Simulation summary

| formula | space group | case | theory | remark | result |
|---|---|---|---|---|---|
| glassy Sr20Ti20O60 (at.%) | - | O self-interstitial, ⟨…⟩ over sites | HSE06 | this method failed its lab check; a learned potential made the glass | Hubbard correlation energy U_eff of the center with charge 0 1.16 eV; Hubbard correlation energy U_eff of the center with charge -1 -1.00 eV |
| La2Pd3PtGa2 | P3m1 | - | r2SCAN | - | λ at the reflectance dip 520 nm; reflectance at the local minimum of the reflection spectrum 37 % |
| orthorhombic BaSrGaAl | Amm2 | - | r2SCAN | - | lightness in the CIE L*a*b* color space 70; a* value 0.00; colour coordinate b* 2; chroma (C*_ab) 2 |
| triclinic Sr2Sc2(B2O5)(BO3)2 | P-1 | substitutional Li impurity at the Sr site | r²SCAN with HSE06 band edges | further charges may be stable | no-phonon line energy for electron trapping by the defect in charge state 0 4.89 eV; lattice relaxation energy for electron capture by the 0 charge state 1.36 eV; ⟨ħω⟩ (e⁻ capture, initial q = 0) 88 meV; classical barrier height E_b for radiationless electron capture at defect charge 0 2.28 eV; emission peak energy for radiative electron capture in charge state 0 3.53 eV; emission linewidth at 300 K for electron capture by the 0 charge state 0.85 eV |
| monoclinic ZnAl2(SeO3)4 | Pc | - | r2SCAN | - | VB1–VB2 splitting 0.00 eV |
| triclinic PdSi3P2 | P1 | - | r2SCAN | - | theoretical E_g 0.11 eV |
| tetragonal RuRh2Ga3 | P4/mmm | - | r2SCAN | - | bulk resistivity at room temperature 8.9 micro-ohm cm |
| AcAgOS | P4/nmm | - | r2SCAN | - | r2SCAN E_g w/o SOC 1.61 eV |